Simulation summary

When AuGeMg4 (No. 123) is calculated with DFT (r2SCAN), the ΔH_f is -0.37 eV per atom.

When CsYMgI6 (P312) is calculated with r²SCAN+rVV10, the volume is 47.8 Å³ per atom.

We ran r²SCAN+rVV10 on Br6KNaRu (No. 149) and found that its effective mass of electrons is 5.20 m₀.

When the neutral O interstitial in Cs2H4Mg (No. 139) (63-atom cell) is calculated with r²SCANh, the theoretical largest energy gap near the Fermi level is 4.154 eV and the theoretical E_LUMO − E_HOMO is 4.154 eV.